| Formula | Symmetry | Method | Result |
|---|---|---|---|
| Au2ZrTiO5 | P-1 | r2SCAN+U | volume of the unit cell 997.9 Å³; number of formula units Z 8 |
| Ga3In4As4Sb3 | R3m | r2SCAN | volume of the unit cell (hexagonal axes, 42 atoms) 1204 Å³; volume per atom 28.67 Å³ |
| Sc2TiAs3 | P-3m1 | PBEsol | volume of the unit cell 112.4 Å³; number of formula units Z 1 |
| K2SiN2 | Ibam | r2SCAN | volume of the unit cell 329.4 Å³; number of atoms in the cell 20 |
| rock-salt SrSe | - | PBEsol | volume of the unit cell 238.8 Å³; number of atoms in the cell 8; volume per atom 29.85 Å³ |
| intermetallic LaZn₂ | P6/mmm, #191 | LDA | volume of the unit cell (3 atoms) 63.44 Å³ |
| sodium yttrium tungsten oxide (Na₅YW₄O₁₆) | I4₁/a, #88 | r2SCAN | volume of the unit cell (104 atoms) 1473 Å³; volume per atom 14.16 Å³ |
| Rb4OsO4 | C2/m | r2SCAN | volume of the unit cell (18 atoms) 387.5 Å³ |
| YSc5P6 | C2/m | r2SCAN | volume of the unit cell (24 atoms) 469.3 Å³; volume per atom 19.55 Å³ |
| platinum silicide (PtSi) | P4/nmm, #129 | PBEsol | volume of the unit cell 57.33 Å³; number of atoms in the cell 4 |
| Ge7Sn5 | R3 | GFN1-xTB (tight binding) | volume of the unit cell (hexagonal axes) 972.8 Å³; number of formula units Z 3 |
| cubic BAs | F-43m | HSEsol | volume of the unit cell 107.0 Å³; number of formula units Z 4 |
| PtIrGeSi | Pm, #6 | BLYP | volume of the unit cell 134.6 Å³; number of formula units Z 2 |
| barium lanthanum tin oxide (BaLa₂SnO₆) | R3̄, #148 | WC | volume of the unit cell (hexagonal axes) 508.7 Å³; number of formula units Z 3; volume per atom 16.96 Å³ |
| Ca₃GeSe₄ | Pmmm, #47 | MACE-MPA-0 (machine-learned potential) | volume of the unit cell 206.7 Å³; number of formula units Z 1 |
| barium sulfide (BaS₃) | P4̄2₁m, #113 | r2SCAN | volume of the unit cell (Z = 2) 201.5 Å³; volume per atom 25.19 Å³ |
| intermetallic Ag₃ZnAl₄ | Immm, #71 | r2SCAN | volume of the unit cell (Z = 2) 274.4 Å³ |
| MnCoS | F-43m | SevenNet-l3i5 (machine-learned potential) | volume of the unit cell (12 atoms) 160.7 Å³ |
| Cs₂H₂SSe | Pm, #6 | PET-MAD-S 1.6 (machine-learned potential) | volume of the unit cell 192.9 Å³; number of formula units Z 1; volume per atom 32.15 Å³ |
| CoRuCuAl2 | P4mm | PET-MAD-S 1.6 (machine-learned potential) | volume of the unit cell 122.9 Å³; number of atoms in the cell 10 |
| TiGeSi | C2/c | BLYP | volume of the unit cell 195.6 Å³; number of formula units Z 4 |
| SrAl₂O(BO₃)₂ | R3̄c, #167 | r2SCAN | volume of the unit cell (hexagonal axes) 1004 Å³; number of formula units Z 6; volume per atom 13.94 Å³ |
| LiH2PO4 | Fdd2 | r2SCAN | volume of the unit cell 581.8 Å³; number of atoms in the cell 64 |
| Ag₂BeGeS₄ | I4̄, #82 | r2SCAN+rVV10 | volume of the unit cell 311.8 Å³; number of formula units Z 2 |
| potassium yttrium telluride (KYTe₂) | R3̄m, #166 | PET-OMAD-S (machine-learned potential) | volume of the unit cell (hexagonal axes, 12 atoms) 410.1 Å³ |
| LaFeSi | P4/nmm | r2SCAN | volume of the unit cell 120.5 Å³; number of atoms in the cell 6 |
| intermetallic Pr₃Sn₅ | Cmcm, #63 | r2SCAN | volume of the unit cell (32 atoms) 909.8 Å³ |
| K3Na6AsP2 | Immm | PBEsol | volume of the unit cell 564.7 Å³; number of formula units Z 2 |
| zinc scandium selenide (ZnSc₂Se₄) | Fd3̄m, #227 | r2SCAN | volume of the unit cell (56 atoms) 1331 Å³; volume per atom 23.77 Å³ |
| Ba₄As₅P₇ | P1, #1 | rev-vdW-DF2 | volume of the unit cell 436.6 Å³; number of formula units Z 1; volume per atom 27.29 Å³ |
| intermetallic ZrTi₃Ni₂ | C2/m, #12 | r2SCAN | volume of the unit cell 375.1 Å³; number of formula units Z 4; volume per atom 15.63 Å³ |
| rhodium copper boride (Rh₃CuB₂) | Ibam, #72 | r2SCAN | volume of the unit cell (Z = 4) 275.3 Å³; volume per atom 11.47 Å³ |